Simulation summary

Task: estimate the DFT (r2SCAN) result for LaIrZn₂Al in Imm2, orthorhombic.
Answer: reflectance (450 nm) 51 %, reflectance (550 nm) 56 %, reflectance (633 nm) 63 % and reflectance (650 nm) 65 %

Task: estimate the DFT (r2SCAN) result for Rh₅IrPt₆ in Immm, orthorhombic.
Answer: reflectance (450 nm) 76 %, reflectance (550 nm) 78 %, reflectance (633 nm) 80 % and reflectance (650 nm) 81 %

Task: estimate the DFT (r2SCAN) result for Sr3Pd2Pt2Ga4 in P-3m1.
Answer: reflectance (450 nm) 58 %, reflectance (550 nm) 67 %, reflectance (633 nm) 63 % and reflectance (650 nm) 60 %

Task: estimate the DFT (r2SCAN) result for HfPt2Cu in I4/mmm.
Answer: reflectance (450 nm) 56 %, reflectance (550 nm) 49 %, reflectance (633 nm) 49 % and reflectance (650 nm) 51 %

Q: What does DFT (r2SCAN) give for HfPd in Pm-3m?
A: The reflectance (450 nm) is 27 %, the reflectance (550 nm) is 60 %, the reflectance (633 nm) is 67 % and the reflectance (650 nm) is 68 %.

Task: estimate the DFT (r2SCAN) result for TiNb₂Pt in P4₂/mmc, tetragonal.
Answer: reflectance (450 nm) 64 %, reflectance (550 nm) 66 %, reflectance (633 nm) 67 % and reflectance (650 nm) 67 %

Q: What does DFT (r2SCAN) give for Pd₅Au₆Zn in Immm, orthorhombic?
A: The reflectance (450 nm) is 52 %, the reflectance (550 nm) is 57 %, the reflectance (633 nm) is 60 % and the reflectance (650 nm) is 61 %.

Task: estimate the DFT (r2SCAN) result for SrCu₅As₃ in Cmcm, orthorhombic.
Answer: reflectance (450 nm) 43 %, reflectance (550 nm) 38 %, reflectance (633 nm) 34 % and reflectance (650 nm) 34 %

Task: estimate the DFT (r2SCAN) result for LaPdAl in P-62m.
Answer: reflectance (450 nm) 47 %, reflectance (550 nm) 58 %, reflectance (633 nm) 53 % and reflectance (650 nm) 54 %

Q: What does DFT (r2SCAN) give for YbMn₂Ge₂ in I4/mmm, tetragonal?
A: The reflectance (450 nm) is 45 %, the reflectance (550 nm) is 52 %, the reflectance (633 nm) is 47 % and the reflectance (650 nm) is 45 %.

Task: estimate the DFT (r2SCAN) result for VIrAl₂ in P4/mmm, tetragonal.
Answer: reflectance (450 nm) 49 %, reflectance (550 nm) 56 %, reflectance (633 nm) 62 % and reflectance (650 nm) 62 %

Task: estimate the DFT (r2SCAN) result for CrFe₂Ni in I4̄m2, tetragonal.
Answer: reflectance (450 nm) 61 %, reflectance (550 nm) 58 %, reflectance (633 nm) 59 % and reflectance (650 nm) 60 %

Q: What does DFT (r2SCAN) give for NiPdCu₂ in P4/mmm, tetragonal?
A: The reflectance (450 nm) is 59 %, the reflectance (550 nm) is 64 %, the reflectance (633 nm) is 67 % and the reflectance (650 nm) is 67 %.

Task: estimate the DFT (r2SCAN) result for NbFe₂Pt in P4/mmm, tetragonal.
Answer: reflectance (450 nm) 61 %, reflectance (550 nm) 62 %, reflectance (633 nm) 61 % and reflectance (650 nm) 61 %

Q: What does DFT (r2SCAN) give for Ca₅Ag₂Ga in I4/mcm, tetragonal?
A: The reflectance (450 nm) is 67 %, the reflectance (550 nm) is 67 %, the reflectance (633 nm) is 68 % and the reflectance (650 nm) is 68 %.

Task: estimate the DFT (r2SCAN) result for WPd14Cu in P4/mmm.
Answer: reflectance (450 nm) 64 %, reflectance (550 nm) 69 %, reflectance (633 nm) 72 % and reflectance (650 nm) 72 %